{"formula": "Mo3W2V3", "sg": "Immm, #71", "xc": "r2SCAN", "zz component of the W electric-field-gradient tensor in its principal axis system [×10²¹ V/m²]": 4.58, "electric field gradient asymmetry η at the tungsten nucleus": 0.44}
{"formula": "La8Co2Ni", "sg": "Cm", "xc": "r2SCAN", "per-atom electron population of the occupied Ni(3d) states": 8.8, "occupied Ni 3d band center relative to the Fermi level [eV]": -2.23}
{"formula": "TiBe2CsF8", "sg": "P-1, #2", "xc": "HSE06", "maximum absolute local magnetic moment on Ti (atomic-sphere integration) [μB]": 0.73}
{"formula": "AlGa3P2Sb2", "sg": "R3m, #160", "case": "under uniaxial strain of -1.2% in the [11-20] direction", "xc": "r2SCAN", "wavenumber of the lowest-lying optical phonon at the Brillouin zone centre (negative if imaginary) [cm⁻¹]": 42.65}
{"formula": "Tl2TeO6", "sg": "P212121, #19", "xc": "HSE06", "B (HSE06) [GPa]": 136, "modulus of rigidity from HSE06 [GPa]": 42, "Young's modulus E from the HSE06 hybrid functional [GPa]": 115}
{"formula": "Nb6InGa", "sg": "R-3", "xc": "r2SCAN", "absorption cross section per unit volume of a small sphere in water from 400 to 700 nm [μm²/μm³]": 11, "absorption cross section per unit volume of a small sphere in water from 700 to 1350 nm [μm²/μm³]": 4.5}
{"formula": "Li2Sn(OH)6·2H2O", "sg": "P21/c", "case": "holes", "xc": "r2SCAN + spin-orbit coupling", "remark": "The holes are so heavy that they may hop rather than move in bands, which the calculation assumes", "S (300 K, doping 1e+18 cm⁻³) [μV K⁻¹]": 787, "S (300 K, doping 1e+19 cm⁻³) [μV K⁻¹]": 589, "S (300 K, doping 1e+20 cm⁻³) [μV K⁻¹]": 391, "S (300 K, doping 1e+21 cm⁻³) [μV K⁻¹]": 199}
{"formula": "La2AsS", "sg": "P4/mmm, #123", "xc": "HISS", "cell volume per atom [Å³/atom]": 27.4}